Calculated properties

According to r2SCAN, monoclinic Al2InP3 in Cc (temperature: 300 K) has an intragranular κ_lat along the a axis (grain size 100 nm) of 7.2 W/m·K, an intragranular κ_lat along the b axis (grain size 100 nm) of 5.8 W/m·K and a grain-interior phonon thermal conductivity parallel to c at 100 nm grain size of 8.4 W/m·K.

At the r2SCAN+rVV10 level, monoclinic In2MnSe2S2 in C2 (temperature: 600 K) shows an intragranular κ_lat along the a axis (grain size 100 nm) of 1.4 W/m·K, an intragranular κ_lat along the b axis (grain size 100 nm) of 1.6 W/m·K and a grain-interior phonon thermal conductivity parallel to c at 100 nm grain size of 1.4 W/m·K.

At the r2SCAN+U level, monoclinic Fe2VP3O12 in C2/c (temperature: 300 K) shows an intragranular κ_lat along the a axis (grain size 100 nm) of 2.0 W/m·K, an intragranular κ_lat along the b axis (grain size 100 nm) of 2.1 W/m·K and a grain-interior phonon thermal conductivity parallel to c at 100 nm grain size of 2.0 W/m·K.

At the r2SCAN level, CuGaRhO4 in P4122 (at 600 K) shows an intragranular κ_lat along the a axis (grain size 100 nm) of 2.1 W/m·K, an intragranular κ_lat along the b axis (grain size 100 nm) of 2.1 W/m·K and a grain-interior phonon thermal conductivity parallel to c at 100 nm grain size of 1.9 W/m·K.

According to r2SCAN, tetragonal Ru2MgO6 in P42/mnm (temperature: 600 K) has an intragranular κ_lat along the a axis (grain size 100 nm) of 6.3 W/m·K, an intragranular κ_lat along the b axis (grain size 100 nm) of 6.3 W/m·K and a grain-interior phonon thermal conductivity parallel to c at 100 nm grain size of 6.5 W/m·K.

At the r2SCAN+U level, rhombohedral NiPtB2O6 in R-3 (temperature: 600 K) shows an intragranular κ_lat along the a axis (grain size 100 nm) of 10 W/m·K, an intragranular κ_lat along the b axis (grain size 100 nm) of 10 W/m·K and a grain-interior phonon thermal conductivity parallel to c at 100 nm grain size of 5.7 W/m·K.

At the r2SCAN+rVV10 level, BeCdSn2As4 in I-42m (at 600 K) shows an intragranular κ_lat along the a axis (grain size 100 nm) of 3.5 W/m·K, an intragranular κ_lat along the b axis (grain size 100 nm) of 3.5 W/m·K and a grain-interior phonon thermal conductivity parallel to c at 100 nm grain size of 2.2 W/m·K.

According to r2SCAN, monoclinic RuDySr2O6 in P21/c (temperature: 600 K) has an intragranular κ_lat along the a axis (grain size 100 nm) of 1.6 W/m·K, an intragranular κ_lat along the b axis (grain size 100 nm) of 1.5 W/m·K and a grain-interior phonon thermal conductivity parallel to c at 100 nm grain size of 1.6 W/m·K.

According to r2SCAN+rVV10, MgCdTe2 in Pm (at 300 K) has an intragranular κ_lat along the a axis (grain size 100 nm) of 0.83 W/m·K, an intragranular κ_lat along the b axis (grain size 100 nm) of 2.3 W/m·K and a grain-interior phonon thermal conductivity parallel to c at 100 nm grain size of 0.85 W/m·K.

According to r2SCAN, TlPTeO5 in P-1 (at 300 K) has an intragranular κ_lat along the a axis (grain size 100 nm) of 1.5 W/m·K, an intragranular κ_lat along the b axis (grain size 100 nm) of 0.63 W/m·K and a grain-interior phonon thermal conductivity parallel to c at 100 nm grain size of 0.71 W/m·K.

At the r2SCAN+U level, trigonal GaFeAg2O4 in P-3m1 (temperature: 600 K) shows an intragranular κ_lat along the a axis (grain size 100 nm) of 6.7 W/m·K, an intragranular κ_lat along the b axis (grain size 100 nm) of 6.7 W/m·K and a grain-interior phonon thermal conductivity parallel to c at 100 nm grain size of 7.6 W/m·K.

At the r2SCAN+U level, monoclinic VCrSrO5 in C2/c (temperature: 300 K) shows an intragranular κ_lat along the a axis (grain size 100 nm) of 3.3 W/m·K, an intragranular κ_lat along the b axis (grain size 100 nm) of 3.1 W/m·K and a grain-interior phonon thermal conductivity parallel to c at 100 nm grain size of 3.4 W/m·K.

At the r2SCAN+rVV10 level, rhombohedral SmKS2 in R-3m (temperature: 300 K) shows an intragranular κ_lat along the a axis (grain size 100 nm) of 4.2 W/m·K, an intragranular κ_lat along the b axis (grain size 100 nm) of 4.2 W/m·K and a grain-interior phonon thermal conductivity parallel to c at 100 nm grain size of 1.6 W/m·K.

At the r2SCAN level, orthorhombic LiB6C in Amm2 (temperature: 600 K) shows an intragranular κ_lat along the a axis (grain size 100 nm) of 15 W/m·K, an intragranular κ_lat along the b axis (grain size 100 nm) of 8.8 W/m·K and a grain-interior phonon thermal conductivity parallel to c at 100 nm grain size of 15 W/m·K.

At the r2SCAN level, orthorhombic RuSbAs in Pmn21 (temperature: 600 K) shows an intragranular κ_lat along the a axis (grain size 100 nm) of 9.4 W/m·K, an intragranular κ_lat along the b axis (grain size 100 nm) of 7.0 W/m·K and a grain-interior phonon thermal conductivity parallel to c at 100 nm grain size of 7.8 W/m·K.

At the r2SCAN level, Zr2Pt2AlSb in I-42d (at 600 K) shows an intragranular κ_lat along the a axis (grain size 100 nm) of 3.8 W/m·K, an intragranular κ_lat along the b axis (grain size 100 nm) of 3.8 W/m·K and a grain-interior phonon thermal conductivity parallel to c at 100 nm grain size of 3.7 W/m·K.

At the r2SCAN level, Sc2Se3 in C2/m (at 600 K) shows an intragranular κ_lat along the a axis (grain size 100 nm) of 1.9 W/m·K, an intragranular κ_lat along the b axis (grain size 100 nm) of 1.8 W/m·K and a grain-interior phonon thermal conductivity parallel to c at 100 nm grain size of 1.5 W/m·K.

At the r2SCAN level, Ca2GaNbO6 in P21/c (at 600 K) shows an intragranular κ_lat along the a axis (grain size 100 nm) of 2.9 W/m·K, an intragranular κ_lat along the b axis (grain size 100 nm) of 2.7 W/m·K and a grain-interior phonon thermal conductivity parallel to c at 100 nm grain size of 2.9 W/m·K.

According to r2SCAN, orthorhombic ZnTm2BaO5 in Pnma (temperature: 300 K) has an intragranular κ_lat along the a axis (grain size 100 nm) of 2.8 W/m·K, an intragranular κ_lat along the b axis (grain size 100 nm) of 3.8 W/m·K and a grain-interior phonon thermal conductivity parallel to c at 100 nm grain size of 2.7 W/m·K.

According to r2SCAN, orthorhombic magnesium metaborate in Pbcn (temperature: 600 K) has an intragranular κ_lat along the a axis (grain size 100 nm) of 2.4 W/m·K, an intragranular κ_lat along the b axis (grain size 100 nm) of 8.1 W/m·K and a grain-interior phonon thermal conductivity parallel to c at 100 nm grain size of 2.1 W/m·K.

According to r2SCAN, orthorhombic gallium tantalate in Pna21 (temperature: 300 K) has an intragranular κ_lat along the a axis (grain size 100 nm) of 2.5 W/m·K, an intragranular κ_lat along the b axis (grain size 100 nm) of 3.2 W/m·K and a grain-interior phonon thermal conductivity parallel to c at 100 nm grain size of 3.7 W/m·K.

At the r2SCAN level, tetragonal terbium phosphate in I41/amd (temperature: 600 K) shows an intragranular κ_lat along the a axis (grain size 100 nm) of 5.0 W/m·K, an intragranular κ_lat along the b axis (grain size 100 nm) of 5.0 W/m·K and a grain-interior phonon thermal conductivity parallel to c at 100 nm grain size of 6.1 W/m·K.

According to r2SCAN, Nd2Cu(SO4)2(TeO3)2 in P-1 (at 600 K) has a grain-interior phonon thermal conductivity parallel to c at 100 nm grain size of 0.91 W/m·K.

According to r2SCAN, hexagonal La2Si3O9 in P63/m (temperature: 600 K) has an intragranular κ_lat along the a axis (grain size 100 nm) of 1.6 W/m·K, an intragranular κ_lat along the b axis (grain size 100 nm) of 1.6 W/m·K and a grain-interior phonon thermal conductivity parallel to c at 100 nm grain size of 1.5 W/m·K.

According to r2SCAN+U, NiRhF6 in R-3 (at 300 K) has an intragranular κ_lat along the a axis (grain size 100 nm) of 6.5 W/m·K, an intragranular κ_lat along the b axis (grain size 100 nm) of 6.5 W/m·K and a grain-interior phonon thermal conductivity parallel to c at 100 nm grain size of 9.0 W/m·K.

According to r2SCAN+U, tetragonal MnLaO4 in I41/amd (temperature: 600 K) has an intragranular κ_lat along the a axis (grain size 100 nm) of 2.9 W/m·K, an intragranular κ_lat along the b axis (grain size 100 nm) of 2.9 W/m·K and a grain-interior phonon thermal conductivity parallel to c at 100 nm grain size of 4.1 W/m·K.

At the r2SCAN+rVV10 level, monoclinic PtGeS4 in C2/m (temperature: 300 K) shows an intragranular κ_lat along the a axis (grain size 100 nm) of 1.4 W/m·K, an intragranular κ_lat along the b axis (grain size 100 nm) of 18 W/m·K and a grain-interior phonon thermal conductivity parallel to c at 100 nm grain size of 15 W/m·K.

At the r2SCAN level, ErSF in P4/nmm (at 300 K) shows an intragranular κ_lat along the a axis (grain size 100 nm) of 4.0 W/m·K, an intragranular κ_lat along the b axis (grain size 100 nm) of 4.0 W/m·K and a grain-interior phonon thermal conductivity parallel to c at 100 nm grain size of 2.8 W/m·K.

According to r2SCAN+rVV10, tetragonal AlGaBiSe4 in P4/nnc (temperature: 300 K) has an intragranular κ_lat along the a axis (grain size 100 nm) of 1.3 W/m·K, an intragranular κ_lat along the b axis (grain size 100 nm) of 1.3 W/m·K and a grain-interior phonon thermal conductivity parallel to c at 100 nm grain size of 2.8 W/m·K.

According to r2SCAN, CaCN2 in R-3m (at 600 K) has an intragranular κ_lat along the a axis (grain size 100 nm) of 4.8 W/m·K, an intragranular κ_lat along the b axis (grain size 100 nm) of 4.8 W/m·K and a grain-interior phonon thermal conductivity parallel to c at 100 nm grain size of 5.1 W/m·K.

According to r2SCAN, α-yttrium disilicate (temperature: 300 K) has an intragranular κ_lat along the a axis (grain size 100 nm) of 2.0 W/m·K, an intragranular κ_lat along the b axis (grain size 100 nm) of 2.0 W/m·K and a grain-interior phonon thermal conductivity parallel to c at 100 nm grain size of 1.6 W/m·K.

At the r2SCAN level, trigonal AlScTeO6 in P-31c (temperature: 300 K) shows an intragranular κ_lat along the a axis (grain size 100 nm) of 8.9 W/m·K, an intragranular κ_lat along the b axis (grain size 100 nm) of 8.9 W/m·K and a grain-interior phonon thermal conductivity parallel to c at 100 nm grain size of 6.5 W/m·K.